First-principles data

| crystal | space group | case | functional | result | measured |
|---|---|---|---|---|---|
| Sn2Co4ScGe4 | I-42m, #121 | - | DFT-r2SCAN | formation energy from the elements -0.16 eV/atom | - |
| La4SiAsSe2 | P2/m, #10 | - | r2SCAN+rVV10 | Fermi-level DOS projected onto La 5d orbitals (per eV per La atom) 0.40; Fermi-level DOS projected onto La 4f orbitals (per eV per La atom) 0.058; Fermi-level DOS projected onto Si 3p orbitals (per eV per Si atom) 0.13; Fermi-level DOS projected onto As 4s orbitals (per eV per As atom) 0.001; Fermi-level DOS projected onto As 4p orbitals (per eV per As atom) 0.053; Fermi-level DOS projected onto Se 4p orbitals (per eV per Se atom) 0.047 | - |
| CsNaSe | P4/nmm | - | r2SCAN+rVV10 | shear modulus 10.2 GPa; E 26.4 GPa; ν 0.30; mass density 3.96 g/cc; bulk modulus under hydrostatic loading 21.5 GPa; universal anisotropy index A^U 0.65 | - |
| lithium metavanadate (LiVO3) | R-3, #148 | - | AMSET without the carriers' screening of phonons (r2SCAN's bands fitted to HSE06's, with spin-orbit coupling) | relative contribution of polar optical phonons to electron scattering in the pure crystal at 900 K 96 %; best-to-worst-axis S²σ ratio at 900 K from AMSET, at the electron concentration that maximizes the best-axis S²σ 8.3; AMSET power factor at 900 K and optimal electron doping along the most favourable axis 5.1 μW/(cm K²); σ (AMSET, n_e = 10¹⁹ cm⁻³, T = 900 K) 1 S/cm; electron mobility at n = 10¹⁹ cm⁻³ and 900 K (AMSET) 0.0 cm²/Vs | - |
| Nb3Te(100) surface | Pm-3n, #223 | - | DFT-r2SCAN | γ_surf 1.90 J/m^2 | - |
| Pb2RbCl5 | P21/c, #14 | r2SCAN+rVV10 optimized structure | TASK | calculated band gap E_g 5.16 eV | band gap = 4.83 eV (monoclinic) |
| ZrBa4N4 | P-1, #2 | - | DFT-r2SCAN | mean Bader effective charge Q_B of Ba 1.30 e; mean Bader effective charge Q_B of Zr 2.10 e; mean Bader effective charge Q_B of N -1.83 e | - |
| GaZn2Ti | P4/mmm, #123 | - | DFT-r2SCAN | ω_p 4.80 eV; rms band velocity at the Fermi level 6.10 ×10⁵ m/s; electrical resistivity times electron MFP 14.2 ×10⁻¹⁶ Ω m²; minimum unscreened plasma frequency 4.36 eV; ω_p,max 5.00 eV; ρ × λ (best axis) 13.1 ×10⁻¹⁶ Ω m² | - |